Q: What does r2SCAN+rVV10 give for the Zr5Al3C(10-10)/AlInN2(100) [wurtzite (11-20)] interface (remark: this method failed a lab check: work of separation)?
A: The interfacial work of separation is 2.92 J/m^2.

Q: What does DFT (r2SCAN) give for ScBiTeO6 [P-31c, #163] (T/K = 600)?
A: The lattice contribution to the thermal conductivity is 2.0 W m-1 K-1, the phonon thermal conductivity of the isotopically pure crystal is 2.0 W m-1 K-1, the polycrystalline lattice thermal conductivity (100 nm grain size) is 1.8 W m-1 K-1, the lattice heat diffusivity is 0.72 mm²/s, the isochoric heat capacity Cv is 2.84 MJ/(m³ K) and the mode-heat-capacity-weighted average anharmonic linewidth as a percentage of frequency is 4.1.

Task: estimate the DFT (r2SCAN) result for Pt5Pd6Zr [Immm, #71].
Answer: bare conduction-electron plasma energy Ep 3.70 eV, lowest unscreened intraband plasma energy over electric-field directions 3.32 eV, lowest plasmon energy ħω_pl 22.31 eV, −ε′/ε″ (633 nm) 0.50, total solar absorptance of an opaque surface 30 % and daylight transmission at 10 nm thickness 19 %

Q: What does DFT (r2SCAN) give for SrNi3P3 [Pm-3n]?
A: The imaginary part of the interband dielectric function at 3 eV is 4.3 and the imaginary part of the interband dielectric function at 5 eV is 6.6.